We ran r2SCAN with HSE06 band edges on the Cr_Sr defect in SrBa2O3 (space group Immm) and found that its trap depth E_c − E_t (+4/+3) is 3.29 eV, its trap level E_t − E_v (+3/+2) is 1.31 eV, its trap depth E_c − E_t (+3/+2) is 2.23 eV, its trap level E_t − E_v (+2/+1) is 2.36 eV and its trap depth E_c − E_t (+2/+1) is 1.18 eV.